Calculated properties

1. BaTa2O6 (barium tantalum oxide) in Fm-3m: PET-MAD MLIP-predicted thermal pressure coefficient αK_T at 300 K 3.65 MPa/K
2. Rb2Te2 in Immm: r²SCAN+rVV10 calculated density 3.66 g/cm^3, energy above the convex hull of competing phases 66 meV per atom, atomization energy per atom 2.63 eV/atom